Simulation summary

1. Ba2Ag (space group No. 166): PBEsol E_f -0.09 eV per atom
2. Al5Sb3Te3 (space group Pmm2): derived from HSE06, and from the study of doping limits (r2SCAN+rVV10, against HSE06's band edges) energy span from the hole-doping limit to the electron-doping limit 1.28 eV
3. CaLaPd6Au4 (space group Immm): PBEsol bulk modulus 137 GPa
4. TlIrO3 (space group No. 148): r2SCAN+rVV10 avg. Bader vol. (Tl) 26.3 Å3, avg. Bader vol. (Ir) 11.9 Å3, avg. Bader vol. (O) 12.8 Å3
5. Ca4Al6O12Te (space group I-43m): r2SCAN average Ca Bader charge 1.60 e, average Al Bader charge 2.57 e, average O Bader charge -1.69 e, average Te Bader charge -1.48 e
6. Fe4Co2PdNi (space group No. 99), uniaxially strained by +1% along [110]: MACE-MPA-0 (machine-learned potential) (remark: doubtful: it relaxed to a cell whose proportions differ from the given one's by over 8%) cell volume per atom 12.3 Å³ per atom
7. DyLuO2S (space group No. 156): r2SCAN shear modulus G 74 GPa, Young's modulus 188 GPa
8. Sc10O6Se9 (space group No. 2), temperature: 300: Boltzmann equation in r2SCAN+rVV10 r²SCAN+rVV10 κl,avg at T = 300 K 2.79 W m⁻¹ K⁻¹, minimum principal component of κph(300 K) from the BTE at the r²SCAN level 2.55 W m⁻¹ K⁻¹, ratio of maximum to minimum directional lattice thermal conductivity at 300 K from the Boltzmann transport equation with the r2SCAN functional 1.18, mean phonon Γ/ω (r2SCAN+vdW, 300 K) 2.1 %, wave-like tunneling fraction of the lattice thermal conductivity at 300 K from the Boltzmann transport equation with r2SCAN 18.06 %